Computed values

## monoclinic BeSnF₄ in P2₁/m
r²SCAN+rVV10 results
total magnetic moment: 0.00 μB/formula unit

## monoclinic Mg₅Cu₂O₇ in C2/m
HSE03 results
remark: another spin order may be lower
total magnetic moment: 2.00 μB/formula unit

## orthorhombic V₂MoRuP₄ in Fmm2
r²SCAN results
total magnetic moment: 0.00 μB/formula unit

## tetragonal LiAg₃Hg₂Ge₂Te₈ in P-4
r²SCAN+rVV10 results
total magnetic moment: 0.00 μB/formula unit

## YAgBi2 in P4/nmm
r²SCAN results
total magnetic moment: 0.00 μB/formula unit

## orthorhombic TaW in Cmmm
r²SCAN+rVV10 results
total magnetic moment: 0.00 μB/formula unit

## monoclinic CsRb₂UCl₆ in P2₁/c
r²SCAN+U results
total magnetic moment: 3.0 μB/formula unit

## triclinic CaCeEuYBi₂Au₂O₁₂ in P1
PBEsol results
remark: the magnetic order is undecided
total magnetic moment: 6.08 μB/formula unit

## rhombohedral Mn₂TaSe₆ in R-3
r²SCAN+rVV10 results
total magnetic moment: 7.00 μB/formula unit

## NiPt9In2 in P4/mmm
r²SCAN results
total magnetic moment: 0.00 μB/formula unit

## rhombohedral Y₂Mo₂Co₁₅ in R-3m
r²SCAN results
total magnetic moment: 23.83 μB/formula unit

## tetragonal FeCo₂InC in P4/mmm
r²SCAN results
total magnetic moment: 4.12 μB/formula unit

## CuCdGaS3 in C2221
r²SCAN results
total magnetic moment: 0.00 μB/formula unit

## pyrargyrite silver orthothioantimonite in R3c
r²SCAN+rVV10 results
total magnetic moment: 0.00 μB/formula unit

## trigonal Ba₆Pt₂Zn in P-31m
r²SCAN results
total magnetic moment: 0.00 μB/formula unit

## tetragonal MgPt₂In in I4/mmm
r²SCAN results
total magnetic moment: 0.00 μB/formula unit

## tetragonal MnRuCo₂Pt₂Ni₂ in P4/mmm
AM05 results
remark: another spin order may be lower
total magnetic moment: 8.70 μB/formula unit

## tetragonal PdPt in I4₁/amd
r²SCAN results
total magnetic moment: 0.93 μB/formula unit

## tetragonal V₃Mn₃Ga₂N₂ in P-4m2
vdW-DF-cx results
remark: another spin order may be lower
total magnetic moment: 3.75 μB/formula unit

## K2PdC4 in P-3m1
r²SCAN results
total magnetic moment: 0.00 μB/formula unit

## tetragonal RuIrO₄ in I4₁md
r²SCAN results
total magnetic moment: 0.00 μB/formula unit

## Mg2CrBi in P4mm
r²SCAN+rVV10 results
total magnetic moment: 0.05 μB/formula unit

## trigonal TlPd₂Se₃ in P-3m1
optB86b-vdW results
total magnetic moment: 0.00 μB/formula unit

## trigonal Fe₂Co₃Ga in P-3m1
HSE06 results
total magnetic moment: 10.19 μB/formula unit

## Na2Ag5F8 in C2/m
r²SCAN results
total magnetic moment: 0.00 μB/formula unit

## ilmenite sodium metaniobate
PBEsol results
total magnetic moment: 0.00 μB/formula unit

## trigonal LaGeTaO₆ in P312
r²SCAN results
total magnetic moment: 0.00 μB/formula unit

## tetragonal MnFeNi₆ in P4/mmm
PBE results
total magnetic moment: 9.93 μB/formula unit

## rhombohedral Au₂Ga₂SiO₄ in R-3
r²SCAN results
total magnetic moment: 0.00 μB/formula unit

## Bi2SnTe2F in P-3m1
r²SCAN results
total magnetic moment: 0.00 μB/formula unit

## Ir4Ni4Pd in I4/mmm
HSE06 results
remark: another spin order may be lower
total magnetic moment: 6.30 μB/formula unit

## trigonal ThAl₂Ge₂ in P-3m1
r²SCAN results
total magnetic moment: 0.00 μB/formula unit